Within HSE06 + spin-orbit coupling, electrons as charge carriers in Nb2Cs5S4Cl9 (space group Immm, #71) (remark: The electrons are so heavy that they may hop rather than move in bands, which the calculation assumes) is found to have a Seebeck coefficient at room temperature and a carrier concentration of 1e+18 cm⁻³ of -697 uV/K, a Seebeck coefficient at room temperature and a carrier concentration of 1e+19 cm⁻³ of -499 uV/K, a Seebeck coefficient at room temperature and a carrier concentration of 1e+20 cm⁻³ of -299 uV/K and a Seebeck coefficient at room temperature and a carrier concentration of 1e+21 cm⁻³ of -88 uV/K.

Positive charge carriers (holes) in Ca2BaO3 (space group P-3m1, #164) was studied in r²SCAN + spin-orbit coupling, where its Seebeck coefficient at room temperature and a carrier concentration of 1e+18 cm⁻³ equals 604 uV/K, its Seebeck coefficient at room temperature and a carrier concentration of 1e+19 cm⁻³ equals 409 uV/K, its Seebeck coefficient at room temperature and a carrier concentration of 1e+20 cm⁻³ equals 236 uV/K and its Seebeck coefficient at room temperature and a carrier concentration of 1e+21 cm⁻³ equals 125 uV/K.

Positive charge carriers (holes) in Ti2Ga2O7 (space group P21/c, #14) was studied in HSE06 + spin-orbit coupling, where its Seebeck coefficient at room temperature and a carrier concentration of 1e+18 cm⁻³ equals 599 uV/K, its Seebeck coefficient at room temperature and a carrier concentration of 1e+19 cm⁻³ equals 402 uV/K, its Seebeck coefficient at room temperature and a carrier concentration of 1e+20 cm⁻³ equals 213 uV/K and its Seebeck coefficient at room temperature and a carrier concentration of 1e+21 cm⁻³ equals 71 uV/K.

Positive charge carriers (holes) in Cr2GaNaO8 (space group C2/m, #12) was studied in HSE06 + spin-orbit coupling, where its Seebeck coefficient at room temperature and a carrier concentration of 1e+18 cm⁻³ equals 680 uV/K, its Seebeck coefficient at room temperature and a carrier concentration of 1e+19 cm⁻³ equals 482 uV/K, its Seebeck coefficient at room temperature and a carrier concentration of 1e+20 cm⁻³ equals 288 uV/K and its Seebeck coefficient at room temperature and a carrier concentration of 1e+21 cm⁻³ equals 112 uV/K.

Within HSE06 + spin-orbit coupling, holes in MgPtAu2O4 (space group P2/m) is found to have a Seebeck coefficient at room temperature and a carrier concentration of 1e+18 cm⁻³ of 412 uV/K, a Seebeck coefficient at room temperature and a carrier concentration of 1e+19 cm⁻³ of 221 uV/K, a Seebeck coefficient at room temperature and a carrier concentration of 1e+20 cm⁻³ of 78 uV/K and a Seebeck coefficient at room temperature and a carrier concentration of 1e+21 cm⁻³ of 24 uV/K.

Within HSE06 + spin-orbit coupling, positive charge carriers (holes) in ScYO2Se (space group P21/m, #11) is found to have a Seebeck coefficient at room temperature and a carrier concentration of 1e+18 cm⁻³ of 543 uV/K, a Seebeck coefficient at room temperature and a carrier concentration of 1e+19 cm⁻³ of 346 uV/K, a Seebeck coefficient at room temperature and a carrier concentration of 1e+20 cm⁻³ of 164 uV/K and a Seebeck coefficient at room temperature and a carrier concentration of 1e+21 cm⁻³ of 41 uV/K.

Electrons as charge carriers in RbBO2 (space group R-3c, #167) was studied in HSE06 + spin-orbit coupling, where its Seebeck coefficient at room temperature and a carrier concentration of 1e+18 cm⁻³ equals -413 uV/K, its Seebeck coefficient at room temperature and a carrier concentration of 1e+19 cm⁻³ equals -221 uV/K and its Seebeck coefficient at room temperature and a carrier concentration of 1e+20 cm⁻³ equals -73 uV/K.

Electrons as charge carriers in CaAsO3 (space group P-1, #2) was studied in r²SCAN + spin-orbit coupling, where its Seebeck coefficient at room temperature and a carrier concentration of 1e+18 cm⁻³ equals -645 uV/K, its Seebeck coefficient at room temperature and a carrier concentration of 1e+19 cm⁻³ equals -447 uV/K, its Seebeck coefficient at room temperature and a carrier concentration of 1e+20 cm⁻³ equals -253 uV/K and its Seebeck coefficient at room temperature and a carrier concentration of 1e+21 cm⁻³ equals -93 uV/K.

Positive charge carriers (holes) in β-RuP4 (space group P-1, #2) was studied in HSE06 + spin-orbit coupling, where its Seebeck coefficient at room temperature and a carrier concentration of 1e+18 cm⁻³ equals 591 uV/K, its Seebeck coefficient at room temperature and a carrier concentration of 1e+19 cm⁻³ equals 395 uV/K, its Seebeck coefficient at room temperature and a carrier concentration of 1e+20 cm⁻³ equals 215 uV/K and its Seebeck coefficient at room temperature and a carrier concentration of 1e+21 cm⁻³ equals 69 uV/K.

Within HSE06 + spin-orbit coupling, holes in Al5O6(BO3) (space group Cmc21) (remark: The holes are so heavy that they may hop rather than move in bands, which the calculation assumes) is found to have a Seebeck coefficient at room temperature and a carrier concentration of 1e+18 cm⁻³ of 771 uV/K, a Seebeck coefficient at room temperature and a carrier concentration of 1e+19 cm⁻³ of 572 uV/K, a Seebeck coefficient at room temperature and a carrier concentration of 1e+20 cm⁻³ of 373 uV/K and a Seebeck coefficient at room temperature and a carrier concentration of 1e+21 cm⁻³ of 170 uV/K.

Holes in Au2SnS3 (space group Cmc21) was studied in HSE06 + spin-orbit coupling, where its Seebeck coefficient at room temperature and a carrier concentration of 1e+18 cm⁻³ equals 469 uV/K, its Seebeck coefficient at room temperature and a carrier concentration of 1e+19 cm⁻³ equals 275 uV/K, its Seebeck coefficient at room temperature and a carrier concentration of 1e+20 cm⁻³ equals 108 uV/K and its Seebeck coefficient at room temperature and a carrier concentration of 1e+21 cm⁻³ equals 31 uV/K.

Within HSE06 + spin-orbit coupling, positive charge carriers (holes) in orthorhombic SiP (space group Cmc21, #36) is found to have a Seebeck coefficient at room temperature and a carrier concentration of 1e+18 cm⁻³ of 542 uV/K, a Seebeck coefficient at room temperature and a carrier concentration of 1e+19 cm⁻³ of 345 uV/K and a Seebeck coefficient at room temperature and a carrier concentration of 1e+20 cm⁻³ of 160 uV/K.

Electrons in In6MoO12 (space group R-3) was studied in HSE06 + spin-orbit coupling, where its Seebeck coefficient at room temperature and a carrier concentration of 1e+18 cm⁻³ equals -721 uV/K, its Seebeck coefficient at room temperature and a carrier concentration of 1e+19 cm⁻³ equals -523 uV/K, its Seebeck coefficient at room temperature and a carrier concentration of 1e+20 cm⁻³ equals -326 uV/K and its Seebeck coefficient at room temperature and a carrier concentration of 1e+21 cm⁻³ equals -139 uV/K.

Positive charge carriers (holes) in Ti2CaO5 (space group C2, #5) was studied in r²SCAN + spin-orbit coupling (remark: The holes are so heavy that they may hop rather than move in bands, which the calculation assumes), where its Seebeck coefficient at room temperature and a carrier concentration of 1e+18 cm⁻³ equals 707 uV/K, its Seebeck coefficient at room temperature and a carrier concentration of 1e+19 cm⁻³ equals 509 uV/K, its Seebeck coefficient at room temperature and a carrier concentration of 1e+20 cm⁻³ equals 310 uV/K and its Seebeck coefficient at room temperature and a carrier concentration of 1e+21 cm⁻³ equals 105 uV/K.

Within HSE06 + spin-orbit coupling, electrons as charge carriers in SnHgCu2Te2Se2 (space group C2, #5) is found to have a Seebeck coefficient at room temperature and a carrier concentration of 1e+18 cm⁻³ of -143 uV/K, a Seebeck coefficient at room temperature and a carrier concentration of 1e+19 cm⁻³ of -77 uV/K and a Seebeck coefficient at room temperature and a carrier concentration of 1e+20 cm⁻³ of -47 uV/K.

Within HSE06 + spin-orbit coupling, positive charge carriers (holes) in BiGaCo2Nb2 (space group I-42d, #122) is found to have a Seebeck coefficient at room temperature and a carrier concentration of 1e+18 cm⁻³ of 495 uV/K, a Seebeck coefficient at room temperature and a carrier concentration of 1e+19 cm⁻³ of 306 uV/K, a Seebeck coefficient at room temperature and a carrier concentration of 1e+20 cm⁻³ of 167 uV/K and a Seebeck coefficient at room temperature and a carrier concentration of 1e+21 cm⁻³ of 106 uV/K.